First-principles data

Compound  Space group  Theory  Cell volume per atom [Å³/atom]
trigonal Cd2GeBr6  P-31m  r2SCAN+rVV10  28.9